{"compound": "fergusonite NbLaO4", "space_group": "C2/c", "system": "12 GPa", "method": "PET-OMAD-S (machine-learned potential)", "min. optical phonon freq. at Γ (imag. as negative) [cm^-1]": 87.07, "average linear CTE at 300 K [ppm/K]": 4.215, "thermodynamic Grüneisen parameter γ_th at 300 K": 0.824, "heat capacity C_p at 300 K [J/(mol K)]": 116.88, "S_298.15 [J/(mol K)]": 126.06, "measured": "NbLaO4 (fergusonite, C2/c): linear thermal expansion coefficient 17.3 10⁻⁶/K (298 to 773 K, undoped, from unit cell expansion, HT-XRD)"}
{"compound": "CaAl2Si2", "space_group": "P-3m1", "method": "DFT (PBEsol)", "min. optical phonon freq. at Γ (imag. as negative) [cm^-1]": 121.6, "average linear CTE at 300 K [ppm/K]": 11.04, "in-plane (⊥ c) coefficient of linear thermal expansion at 300 K [ppm/K]": 8.637, "linear expansion coefficient α_∥c at 300 K [ppm/K]": 15.86, "thermodynamic Grüneisen parameter γ_th at 300 K": 1.178, "heat capacity C_p at 300 K [J/(mol K)]": 111.95}